Calculated properties

r2SCAN with spin-orbit coupling, self-consistent predicts that tetragonal CoMn$_4$SiB$_2$ (space group #140) has a self-consistent r2SCAN magnetocrystalline anisotropy constant K of -0.42 MJ/m³ and a MCA energy per magnetic atom calculated self-consistently with r²SCAN of -0.043 meV.
r2SCAN with spin-orbit coupling, self-consistent gives tetragonal Pt$_4$CoFe$_2$Mn (space group #123) a self-consistent r2SCAN magnetocrystalline anisotropy constant K of -0.79 MJ/m³ and a MCA energy per magnetic atom calculated self-consistently with r²SCAN of -0.137 meV.